DFT results

| crystal | space group | case | method | remark | result |
|---|---|---|---|---|---|
| cubic Sr2Ca6IrPd | Fm-3m | neutral strontium vacancy, simulation box of 30 atoms | DFT (PBEsol) | - | mean density of states in a window of roughly ±0.4 eV centred on E_F 0.728 states/eV per atom |
| rhombohedral Ag6BiPO8 | R3 | - | DFT (PBEsol) | - | mean density of states in a window of roughly ±0.4 eV centred on E_F 0.511 states/eV per atom |
| tetragonal Ta4FePt | P4/mcc | - | HSE06 hybrid DFT | - | mean density of states in a window of roughly ±0.4 eV centred on E_F 0.653 states/eV per atom |
| trigonal TiTa2V3N6 | P3m1 | - | HSE06 hybrid DFT | - | mean density of states in a window of roughly ±0.4 eV centred on E_F 0.202 states/eV per atom |
| cubic zirconium dodecaboride | Fm-3m | - | DFT (PBEsol) | doubtful | mean density of states in a window of roughly ±0.4 eV centred on E_F 0.100 states/eV per atom |
| cubic barium nickelate | Pm-3m | - | DFT (PBEsol) | - | mean density of states in a window of roughly ±0.4 eV centred on E_F 1.055 states/eV per atom; highest phonon frequency at q = 0 for the cell used in the calculation 520.4 cm-1; highest spin moment of any atom 0.525 Bohr magnetons |
| trigonal NbPt3S8 | P-3m1 | +3.6% biaxial strain parallel to (0001) | rev-vdW-DF2 | - | mean density of states in a window of roughly ±0.4 eV centred on E_F 0.279 states/eV per atom; strain energy per atom 28.09 meV per atom; mean in-plane normal stress in the tension-positive convention 6.645 GPa |
| BaRh2Zn | R-3m | Ag substituting for Rh, 25% Ag | HISS | - | mean density of states in a window of roughly ±0.4 eV centred on E_F 0.336 states/eV per atom |
| cubic TiAgCu4 | F-43m | neutral titanium vacancy, simulation box of 24 atoms | r²SCAN+SOC | - | mean density of states in a window of roughly ±0.4 eV centred on E_F 0.581 states/eV per atom |
| tetragonal CuCr5Se8 | I-4m2 | - | r2SCAN meta-GGA | - | mean density of states in a window of roughly ±0.4 eV centred on E_F 0.275 states/eV per atom; DOS spin polarization near E_F 89.81 %; highest spin moment of any atom 3.415 Bohr magnetons |
| Ti5NbC3N3 | P3m1 | - | r2SCAN meta-GGA | - | mean density of states in a window of roughly ±0.4 eV centred on E_F 0.328 states/eV per atom |
| trigonal Au3Ag5In4 | P3m1 | neutral silver-on-indium antisite (site 2 of 4), simulation box of 48 atoms | r2SCAN meta-GGA | - | mean density of states in a window of roughly ±0.4 eV centred on E_F 0.283 states/eV per atom |